According to DFT (PBEsol), monoclinic ZnCo2O5 in C2/m has a cell volume (Z = 4) of 300.2 Å³.
According to MEAM (force field), L12 Ni3Fe in Pm-3m has a volume of the conventional unit cell (4 atoms) of 44.88 Å³.
According to r2SCAN meta-GGA, alpha-Ga2O3 in R-3c has a cell volume V (hexagonal axes, Z = 6) of 291.5 Å³.
At the PET-OMAD-S (machine-learned potential) level, orthorhombic ScAlN2 in Amm2 shows a volume of the unit cell of 237.2 Å³ and a number of formula units Z of 6.